DFT results

Ba$_2$LaBiO$_6$ (R$\bar{3}$, no. 148) by r2SCAN -> m$_e$* in the ab plane 0.56 m0, electron effective mass along the c axis 0.58 m0
AgFe(SeO$_3$)$_2$ (Pna2$_1$, no. 33) by r2SCAN+U -> electron effective mass along [010] 7.3 m0, electron effective mass along the c axis 30 m0
Rb$_2$BaOs$_2$O$_7$ (I4/mmm, no. 139) by r2SCAN -> m$_e$* in the ab plane 0.60 m0
Cr2Ti2O7 (C2/m) by r2SCAN+U -> electron effective mass m$_e$* at 2° to [101] 1.3 m0, electron effective mass m$_e$* at 8° to [10$\bar{1}$] 2.2 m0, electron effective mass along [010] 7.2 m0
NaBaCuO$_2$ (P2/c, no. 13) by r2SCAN -> electron effective mass m$_e$* at 16° to [101] 0.32 m0, electron effective mass along [010] 0.87 m0, electron effective mass m$_e$* at 9° to [10$\bar{1}$] 1.1 m0
Sr$_3$CuRhO$_6$ (C2/c, no. 15) by r2SCAN -> effective electron mass at 15° to the a* axis 4.9 m0, effective mass m$_n$* for electrons 15° away from the c axis 7.4 m0, electron effective mass along [010] 13 m0
Cs$_2$HfTe$_3$ (Cmcm, no. 63) by r2SCAN+rVV10 -> electron effective mass along the c axis 0.17 m0, electron effective mass m$_e$* along the a direction 4.5 m0, electron effective mass along [010] 28 m0
Sr3MgPdO6 (R-3c) by r2SCAN -> m$_e$* in the ab plane 7.4 m0, electron effective mass along the c axis 8.0 m0
Na$_5$PaO$_5$ (C2/m, no. 12) by r2SCAN -> electron effective mass along the c axis 0.64 m0, electron effective mass along [010] 0.69 m0, effective electron mass along a* 0.83 m0
MgCO3·3H2O (P21/c) by r2SCAN+rVV10 -> electron effective mass at 3° from the a axis 0.66 m0, electron effective mass perpendicular to that direction 0.57 m0
K$_3$LuSi$_3$O$_9$ (Pmn2$_1$, no. 31) by r2SCAN -> electron effective mass m$_e$* along the a direction 0.61 m0, electron effective mass along the c axis 0.62 m0, electron effective mass along [010] 0.64 m0
BiCo$_2$GaS$_6$ (P2$_1$/m, no. 11) by r2SCAN -> electron effective mass along [010] 0.75 m0, electron effective mass m$_e$* at 6° to [101] 1.1 m0, electron effective mass m$_e$* at 10° to [10$\bar{1}$] 9.0 m0
ordered GeI$_{0.5}$Br$_{1.5}$ (C2/m, no. 12) by r2SCAN+rVV10 -> electron effective mass along [010] 0.29 m0, electron effective mass along the c axis 0.34 m0, effective electron mass along a* 2.4 m0
K$_2$ReI$_2$Br$_4$ (C2/m, no. 12) by r2SCAN+rVV10 -> electron effective mass along [010] 2.2 m0, effective mass m$_n$* for electrons 3° away from the c axis 2.5 m0, effective electron mass at 3° to the a* axis 18 m0
Cs$_3$Tb$_3$PuS$_8$ (R$\bar{3}$m, no. 166) by r2SCAN+rVV10 -> m$_e$* in the ab plane 6.9 m0
SrSc2O4 (C2/c) by r2SCAN -> electron effective mass at 5° from the normal to the ab plane 2.5 m0, electron effective mass along [010] 2.7 m0, electron effective mass at 5° from the a axis 11 m0
CePaN$_2$Te (I4mm, no. 107) by r2SCAN -> m$_e$* in the ab plane 0.67 m0, electron effective mass along the c axis 2.0 m0
Ba$_2$AlRuO$_6$ (R$\bar{3}$m, no. 166) by r2SCAN -> m$_e$* in the ab plane 2.1 m0, electron effective mass along the c axis 13 m0
alpha-Zr$_2$O(PO$_4$)$_2$ by r2SCAN -> effective electron mass at 3° to the a* axis 1.2 m0, electron effective mass along [010] 1.6 m0, effective mass m$_n$* for electrons 3° away from the c axis 25 m0
RbAg$_2$InBr$_6$ (R3, no. 146) by r2SCAN+rVV10 -> m$_e$* in the ab plane 0.33 m0, electron effective mass along the c axis 0.45 m0
NdAgP$_4$O$_{12}$ (P2$_1$/c, no. 14) by r2SCAN -> electron effective mass m$_e$* along the a direction 0.60 m0, electron effective mass along [010] 0.65 m0, conduction-band effective mass normal to the (001) plane 0.65 m0
InAm$_2$SbO$_7$ (Imma, no. 74) by r2SCAN -> electron effective mass along [010] 4.6 m0, electron effective mass along the c axis 7.5 m0, electron effective mass m$_e$* along the a direction 11 m0
Np2O(PO4)2 (Cmce) by r2SCAN -> electron effective mass along [010] 8.5 m0, electron effective mass m$_e$* along the a direction 13 m0, electron effective mass along the c axis 24 m0
Ba$_2$InSe$_4$ (P$\bar{1}$, no. 2) by r2SCAN+rVV10 -> electron effective mass m$_e$* along the a direction 0.27 m0, effective mass m$_n$* for electrons 17° away from the c axis 5.5 m0, m$_e$* at 17° from the (010) plane normal 7.5 m0
SbP$_2$O$_7$ (P2$_1$, no. 4) by r2SCAN -> electron effective mass along [010] 0.90 m0, electron effective mass m$_e$* at 3° to [10$\bar{1}$] 2.2 m0, electron effective mass m$_e$* at 19° to [101] 12 m0
KLiRuCl$_6$ (P$\bar{3}$1c, no. 163) by r2SCAN+rVV10 -> m$_e$* in the ab plane 14 m0, electron effective mass along the c axis 21 m0
K2BePo2 (Ibam) by r2SCAN+rVV10 -> electron effective mass along the c axis 0.18 m0, electron effective mass along [010] 0.18 m0, electron effective mass m$_e$* along the a direction 0.19 m0
SrAs2O6 (P-31m) by r2SCAN -> m$_e$* in the ab plane 0.43 m0, electron effective mass along the c axis 0.64 m0
trigonal TlScGeBr6 (P312, trigonal) by r2SCAN+rVV10 -> m$_e$* in the ab plane 10 m0, electron effective mass along the c axis 4.3 m0
Na$_2$PbPuCl$_8$ (P2/m, no. 10) by r2SCAN+rVV10 -> effective electron mass at 18° to the a* axis 17 m0
Cs$_3$LaBi$_2$Se$_6$ (C2/m, no. 12) by r2SCAN+rVV10 -> electron effective mass at 6° from the a axis 0.43 m0, electron effective mass along [010] 0.54 m0, electron effective mass at 6° from the normal to the ab plane 3.5 m0
Ca$_4$NH$_5$ (Immm, no. 71) by r2SCAN -> electron effective mass along [010] 0.57 m0, electron effective mass along the c axis 1.1 m0, electron effective mass m$_e$* along the a direction 2.0 m0